BaSrZnF6 in P-31c by r2SCAN -> electron effective mass 0.55 electron masses
Hf3Zr2P2 in C2/m by r2SCAN -> shear modulus 46.7 GPa, Young's modulus 125 GPa, Poisson ratio 0.33, density 9.64 g/cm³, hydrostatic bulk modulus 114 GPa, universal anisotropy index 4.6
Mn4Al2B4O12Te in I-42m by r2SCAN+U -> volume 12.1 Å³ per atom
La0.32Zr0.29Mg0.21Hf0.18O1.63 glass by r2SCAN+rVV10 (remark: a learned potential made the glass; this method failed its lab check; its conductivities tend to be low) -> Allen-Feldman thermal conductivity at 300 K 0.815 W/(m K), thermal diffusivity at 300 K 0.344 mm²/s
Zn0.41In0.32Si0.27O1.43 glass by r2SCAN with HSE06's shift (remark: a learned potential made the glass) -> refractive index at 633 nm 1.861
AlNOF4 in P21 by HSE06 -> theoretical band gap 4.90 eV
ordered In0.5Ga0.5AlBAs3 in Pm by PET-OMat-S (machine-learned potential) -> bulk modulus 72 GPa
CaZr2Pd3 in P4/mmm by r2SCAN (remark: metallic, and in good metals electrons carry most of the heat) -> bulk over shear modulus 3.06, longitudinal sound speed 4.27 km/s, transverse sound speed 2.03 km/s, mean sound speed 2.29 km/s, Debye temperature 250 K, minimum lattice thermal conductivity 0.63 W/(m K)
Rh3Zn7 in C2/m by r2SCAN -> interband ε2 (3 eV) 9.5, interband ε2 (5 eV) 8.4
Nb2Fe3Ni in R-3m, spins 120° order by PBEsol -> magnetic moment 0.00 μB per atom
Nb7Zn6 in R-3m by r2SCAN -> mean Bader charge (Nb) 0.45 e, mean Bader charge (Zn) -0.53 e
BaReF6 in R-3m by HSE06 -> largest spin moment on one atom 1.798 μB
CaLa2Sc in P4/mmm by r2SCAN -> colour CIELAB (L*) 82, colour CIELAB (a*) 3, colour CIELAB (b*) 2, colour CIELAB (C*) 4
YGa5 in Cmmm by r2SCAN -> nearest neighbours (Ga–Ga) 2.65 Å, nearest neighbours (Y–Ga) 3.04 Å
NdSmGeI2 in P3m1 by r2SCAN+rVV10 -> electron effective mass 0.30 electron masses
Pt5TlSi in P4/mmm by PBEsol + spin-orbit coupling -> electron phonon coupling lambda 0.37, three lowest branches share of lambda 31 %, superconducting temperature 0.11 K, superconducting temperature anisotropic 0.16 K, superconducting temperature by McMillan's formula 0.12 K, superconducting temperature by Allen and Dynes formula 0.12 K
Sc6Zr2O in C2/m by r2SCAN -> field gradient Vzz (Zr) 7.09 ×10²¹ V/m², field gradient's asymmetry (Zr) 0.64, quadrupole coupling size (Zr) 30.2 MHz, highest NQR line (Zr) 8.47 MHz, field gradient Vzz (O) 0.88 ×10²¹ V/m², field gradient's asymmetry (O) 0.96
Cu2MgSiTeSe3 in Cm, fluorine dopant on a tellurium site by r2SCAN with HSE06 band edges -> transition level above valence band (+1/-1) 1.14 eV, transition level below conduction band (+1/-1) 0.63 eV
K3Ta3O6(BO3)2 in P-62m by r2SCAN -> shear modulus 65.0 GPa, Young's modulus 172 GPa, Poisson ratio 0.33, density 5.54 g/cm³, hydrostatic bulk modulus 165 GPa, universal anisotropy index 3.2; vs measured: density 5.61 g/cm³ (single crystal, measured density)
low-temperature chromium triiodide by r2SCAN+U+rVV10 -> hole mass (in the ab plane) 1.2 m_e, hole mass (along c) 3.0 m_e
Ga4TiO8 in C2/m by SevenNet-0 (machine-learned potential) -> volume 11.6 Å³ per atom
Ge0.28Se0.39S0.33 glass by r2SCAN (remark: a learned potential made the glass) -> static dielectric constant 6.618
Mn2FeAl3(110) surface in P4/mmm, 6.0 Å slab by vdW-DF -> density of states within about 0.2 eV of the Fermi level 0.969 states/eV per atom, spin polarisation near the Fermi level -42.68 %, largest spin moment on one atom 2.840 μB
IrCu4Zn5 in P4/mmm by r2SCAN -> mean Bader charge (Ir) -0.78 e, mean Bader charge (Cu) -0.14 e, mean Bader charge (Zn) 0.27 e